According to r²SCAN with HSE06 band edges, the Pd_Na defect in Na2PdP2O7 (space group C2/c) has a Franck–Condon shift for electron capture at charge +1 of 0.96 eV, a mean phonon energy of the q → q − 1 electron-capture transition with q = +1 of 62 meV and a Huang–Rhys factor S (lower bound, electron capture, q = +1) of 15.7.
According to r²SCAN with HSE06 band edges, the V_N defect in Sr2CrN3 (space group P-1) (2i Wyckoff site with reduced coordinates (0.4, 0.84, 0.91)) has an E_rel (h⁺ capture at q = 0) of 0.39 eV, a mean phonon energy of the q → q + 1 hole-capture transition with q = 0 of 71 meV, a lower bound on the Huang–Rhys factor S for hole capture in charge state 0 of 5.5, a classical barrier ΔEb for non-radiative hole capture in the 0 charge state of 0.49 eV and an Eem (radiative h⁺ capture, initial charge 0) of 0.87 eV.
According to r²SCAN+rVV10 with HSE06 band edges, the Sn_Se defect in β-tin selenide (space group Cmcm) (remark: further charges may be stable; By its imaginary polar vibration the perfect crystal would distort at 0 K, and these numbers are for the undistorted form) has an E_rel (h⁺ capture at q = -1) of 0.15 eV, a mean phonon energy of the q → q + 1 hole-capture transition with q = -1 of 13 meV and a lower bound on the Huang–Rhys factor S for hole capture in charge state -1 of 10.9.